Calculated properties

orthorhombic P2 Sb1 Y3 (Immm); MACE-MPA-0 (machine-learned potential); cell volume (12 atoms) 301.2 Å³
Sc4AlAs (I422); r2SCAN; cell volume 253.8 Å³; number of formula units Z 2
hexagonal Al12 Ca1 O19 (P63/mmc); r2SCAN; cell volume (64 atoms) 584.3 Å³
tetragonal Co4 Rh1 Ti5 (P4/mmm); SevenNet-l3i5 (machine-learned potential); cell volume (Z = 1) 135.5 Å³
filled skutterudite CaFe4Sb12; PBE+D3; cell volume 748.0 Å³; number of formula units Z 2
tetragonal Ga1 N5 Sc4 (I4/mmm); r2SCAN; cell volume 221.0 Å³; number of formula units Z 2
rhombohedral Hf2 S8 Sn1 Zr1 (R3m); PBE; cell volume (hexagonal axes, 36 atoms) 770.9 Å³; volume per atom 21.41 Å³
hexagonal Ir1 Mn3 (P63/mmc); PBEsol; cell volume (Z = 2) 90.75 Å³; volume per atom 11.34 Å³
ZrIn2 (Fddd); r2SCAN; cell volume 553.1 Å³; number of formula units Z 8
tetragonal Fe1 Mn1 Pt6 (P4/mmm); PET-OMat-S (machine-learned potential); cell volume (8 atoms) 120.1 Å³
trigonal Ba2 H2 S1 (P-3m1); WC; cell volume 123.8 Å³; number of atoms in the cell 5; volume per atom 24.76 Å³
trigonal Ag3 Co1 Cu2 Sn6 (P-3m1); MACE-MPA-0 (machine-learned potential); cell volume 253.8 Å³; number of atoms in the cell 12; volume per atom 21.15 Å³
orthorhombic Al1 B1 O4 Sn1 (Pnma); r2SCAN+rVV10; cell volume (28 atoms) 314.2 Å³
B8 MgTe; r2SCAN; cell volume (4 atoms) 105.0 Å³
NbTaInC (P-3m1); SevenNet-l3i5 (machine-learned potential); cell volume (8 atoms) 127.9 Å³; volume per atom 15.99 Å³
rhombohedral Al6 O12 W1 (R-3); r2SCAN; cell volume (hexagonal axes) 514.7 Å³; number of atoms in the cell 57
hexagonal Cr3 Fe3 Sn2 (P-6m2); PBE; cell volume (8 atoms) 113.9 Å³
TlCdF3 (P4/nmm); r2SCAN+rVV10; cell volume (10 atoms) 163.7 Å³
orthorhombic Cr3 Li5 O8 (F222); r2SCAN; cell volume (64 atoms) 532.5 Å³
monoclinic O8 Ti3 V1 (C2/m); PBEsol; cell volume 244.3 Å³; number of atoms in the cell 24
orthorhombic Cd1 Mg2 S1 Se2 (Imm2); PBE0-1/3; cell volume 309.1 Å³; number of formula units Z 2
TiTa2VS8 (P2/m); rVV10; cell volume (12 atoms) 234.6 Å³; volume per atom 19.55 Å³
hexagonal B2 Co3 Lu1 (P6/mmm); PBEsol; cell volume (6 atoms) 61.68 Å³
rhombohedral Ca2 S4 Te1 Zn3 (R3m); r2SCAN; cell volume (hexagonal axes) 758.8 Å³; number of atoms in the cell 30; volume per atom 25.29 Å³